Computed values

* Rb₂Li₂HfTe₄ (C222, orthorhombic): HSE06 calculated smallest direct gap 2.51 eV, bandgap calculated with spin–orbit coupling (SOC) 2.38 eV, calculated Eg^dir (with SOC) 2.47 eV
* Cs3Rb2CuSb2 (R-3m): HSE06 calculated smallest direct gap 1.81 eV, bandgap calculated with spin–orbit coupling (SOC) 1.36 eV, calculated Eg^dir (with SOC) 1.71 eV
* ZnInF₃ (Cmcm, orthorhombic): HSE06 calculated smallest direct gap 0.61 eV, bandgap calculated with spin–orbit coupling (SOC) 0.58 eV
* CrNb₃(PO₄)₆ (R3, rhombohedral): HSE06 calculated smallest direct gap 3.96 eV
* Mg₃NiO₄ (Pm-3m, cubic): HSE06 calculated smallest direct gap 5.49 eV, theoretical density 4.42 g/cm3, energy relative to competing phases -5 meV atom⁻¹
* YSBr (Pmmn, orthorhombic): HSE06 calculated smallest direct gap 3.85 eV, bandgap calculated with spin–orbit coupling (SOC) 3.82 eV
* NaSr3GeSe3 (I-43m): r2SCANh calculated smallest direct gap 2.29 eV, bandgap calculated with spin–orbit coupling (SOC) 2.12 eV, theoretical density 4.15 g/cm3, energy relative to competing phases 75 meV atom⁻¹
* PdAs₂O₆ (Pmna, orthorhombic): HSE06 calculated smallest direct gap 3.77 eV, bandgap calculated with spin–orbit coupling (SOC) 3.69 eV